DFT results

crystal; symmetry; functional; reflectivity for light of wavelength 450 nm [%]; reflectivity for light of wavelength 550 nm [%]; reflectivity for light of wavelength 633 nm [%]; reflectivity for light of wavelength 650 nm [%]
Au2Sb; C2/m, monoclinic; r²SCAN; 68; 66; 67; 67
Ga4PtRhY2; Amm2, orthorhombic; r²SCAN; 48; 52; 55; 54
NiCuSn; P42/mmc; r²SCAN; 46; 45; 44; 44
AuYSb; P6_3/mmc, hexagonal; r²SCAN; 52; 52; 51; 51